{"compound": "ZnGeO2", "space_group": "P4/nmm", "method": "LDA", "unit-cell volume (8 atoms) [Å³]": 101.4}
{"compound": "Li2FeGaO4", "space_group": "Pc", "method": "r2SCAN", "volume of the conventional unit cell (Z = 2) [Å³]": 173.9}
{"compound": "Sr3VSb3", "space_group": "Pnma", "method": "r2SCAN", "unit cell volume [Å³]": 1945, "number of formula units Z": 8}
{"compound": "Hf3Cu4Si2", "space_group": "P-62m", "method": "PBEsol", "volume of the unit cell (Z = 1) [Å³]": 132.5, "volume per atom [Å³]": 14.72}
{"compound": "Y2Sc2BiTe3", "space_group": "Cmmm", "method": "PBEsol", "volume of the conventional unit cell [Å³]": 431.1, "number of atoms in the cell": 16}
{"compound": "K3NaCu4S4", "space_group": "C2/m", "method": "HSE06", "volume of the unit cell (24 atoms) [Å³]": 505.9}
{"compound": "Ti3Cu2In3", "space_group": "P-62m", "method": "r2SCAN", "cell volume (8 atoms) [Å³]": 138.3, "volume per atom [Å³]": 17.29}
{"compound": "PbSiC2", "space_group": "Pmm2", "method": "rev-vdW-DF2", "unit cell volume (Z = 1) [Å³]": 63.13, "volume per atom [Å³]": 15.78}
{"compound": "Mg3SbAs", "space_group": "C2/m", "method": "PET-MAD-S 1.6 (machine-learned potential)", "unit cell volume (20 atoms) [Å³]": 473.9}
{"compound": "NbNi5", "space_group": "F-43m", "method": "PET-OMat-S (machine-learned potential)", "conventional cell volume (Z = 4) [Å³]": 286.3}
{"compound": "CuPtF6", "space_group": "P-1", "method": "r2SCAN+U", "volume of the conventional unit cell (16 atoms) [Å³]": 193.6, "volume per atom [Å³]": 12.10}
{"compound": "MgCu4Zn", "space_group": "F-43m", "method": "r2SCAN+SOC", "unit cell volume (24 atoms) [Å³]": 320.5, "volume per atom [Å³]": 13.36}